DFT results

crystal, symmetry, case, functional, remark, calculated energy gap [eV], measured
Mo5W4, P-3m1, -, HISS, -, 0.00, -
Pt2PdSi4, R-3m, -2.4% biaxial strain in the (0001) plane, DFT (LDA), -, 0.00, -
Ti2TaAl5, Pmm2, -, hybrid DFT (HSE06), -, 0.00, -
TeSe, P1, -0.5% uniaxial strain along [100], revPBE0, "doubtful: the step to a band edge, which was taken from another method's bands, may not hold here", 1.81, "unstrained Se0.5Te0.5 (alloy, P3121): optical gap = 0.75 eV (approximate, nominal composition, optical absorption)"
PdHfF6, P-31c, -, hybrid DFT (HSE06), -, 4.43, -
orthorhombic Al6Mn, -, -, WC, -, 0.00, "band gap = 0 eV (metallic, no gap)"
BiIn2S4, Imma, -, hybrid DFT (HSE06), -, 0.00, -
BaRbP, F-43m, on the lattice of KBaP, BLYP, -, 1.09, -
TeSe2, C2/m, -, r²SCANh, -, 0.79, -
Ta2CO, P-3m1, -, HSEsol+SOC, -, 0.00, -
clinopyroxene MgFeSi2O6, C2/c, -, hybrid DFT (HSE06), -, 3.48, -
ordered In0.5Al0.5P0.25Sb0.75, Cmm2, -, TASK, -, 1.12, -
FeCrAs4, P2/m, -, DFT (r2SCAN), -, 0.00, -
MnKFr2F6, I4/mmm, -, hybrid DFT (HSE06), -, 3.58, -
Pt4MnLa2Ge3, P-4m2, -, DFT (r2SCAN), -, 0.00, -
SrCO3, C2/m, on the lattice of BaCO3, r²SCAN+D3(BJ), -, 4.38, -